{"formula": "GaTaO4", "sg": "Cmmm", "xc": "r²SCAN", "electron occupation of the 4s subshell per gallium atom": 0.5, "gallium 4s band centre (filled states only, valence band top at zero) [eV]": -6.05, "electron occupation of the 4p subshell per gallium atom": 0.7, "gallium 4p band centre (filled states only, valence band top at zero) [eV]": -4.06, "electron occupation of the 5d subshell per tantalum atom": 2.3, "tantalum 5d band centre (filled states only, valence band top at zero) [eV]": -4.19}
{"formula": "lithium magnesium alanate (LiMgAl3H12)", "sg": "P21/c", "xc": "r²SCAN", "effective LO phonon energy ħω_LO [meV]": 93}
{"formula": "Ba1 La2 O5 Pt1", "sg": "P4/mbm", "case": "at a temperature of 600 K", "xc": "r²SCAN", "lattice thermal conductivity along the a axis [W/m-K]": 1.5, "lattice thermal conductivity κl in the b direction [W/m-K]": 1.5, "lattice part of the thermal conductivity along c [W/m-K]": 1.7}
{"formula": "Li4YOsO6", "sg": "C2", "xc": "r²SCAN", "effective mass mn* for electrons 2° away from the a axis [mₑ]": 3.4, "electron effective mass along b [mₑ]": 27, "me* at 2° from the ab-plane normal [mₑ]": 37}